Be8HfNb3 (Fmmm, #69)
functional: r2SCAN+SOC
unit-cell volume: 573.0 Å³
number of atoms in the cell: 48

Cu2SnSTeSe (P21, #4)
functional: DFT-PBEsol
unit-cell volume: 279.1 Å³
number of formula units Z: 2

BiSbTe3 (Cm, #8)
functional: PBE+D3(BJ)
unit-cell volume: 976.9 Å³
number of formula units Z: 6
volume per atom: 32.56 Å³

BiPtAlSe4 (P21/m)
functional: r2SCAN+rVV10
unit-cell volume: 351.4 Å³
number of formula units Z: 2

GaAl2N3 (Imm2, #44)
functional: BEEF-vdW
unit-cell volume (12 atoms): 132.7 Å³
volume per atom: 11.06 Å³

Sc2IrZn (P4/mmm, #123)
functional: DFT-r2SCAN
unit-cell volume (4 atoms): 69.84 Å³

Hf3TiB4 (Cmmm)
functional: DFT-r2SCAN
unit-cell volume: 215.2 Å³
number of formula units Z: 2
volume per atom: 13.45 Å³

TiCu2Ga (Fm-3m, #225)
functional: DFT-PBEsol
unit-cell volume: 208.6 Å³
number of formula units Z: 4

Y2Mn2ReNiSi4 (I-4)
functional: DFT-HSE06
unit-cell volume: 667.8 Å³
number of formula units Z: 4
volume per atom: 16.70 Å³

NaCaCo2N2 (P42/nnm, #134)
functional: DFT-r2SCAN
unit-cell volume (Z = 2): 173.9 Å³
volume per atom: 14.49 Å³

ZrTa2C3 (P63/mmc)
functional: DFT-r2SCAN
unit-cell volume: 142.7 Å³
number of atoms in the cell: 12
volume per atom: 11.89 Å³

Mg5(OH)10·18H2O (P1, #1)
functional: DFT-r2SCAN
unit-cell volume: 549.8 Å³
number of formula units Z: 1

ordered Mg0.5Zn0.5O (C2/m, #12)
functional: DFT (LDA)
unit-cell volume (24 atoms): 225.2 Å³
volume per atom: 9.384 Å³

FeCoB2 (Pmc21)
functional: DFT-PBEsol
unit-cell volume: 60.98 Å³
number of atoms in the cell: 8

rocksalt-derived Mg2NbN3 (C2/m, #12)
functional: DFT-r2SCAN
unit-cell volume (24 atoms): 249.8 Å³
volume per atom: 10.41 Å³

Mn2O(SeO3)2 (C2, #5)
functional: r2SCAN+U+rVV10
unit-cell volume (22 atoms): 327.1 Å³